Calculated properties

According to r2SCAN, Rh3Co4Ag (space group Cm) has a magnetization M of 1.24 μ_B/atom.
At the r2SCAN level, Ra3SrN2F2 (space group Cm, #8) shows a magnetization M of 0.00 μ_B/atom.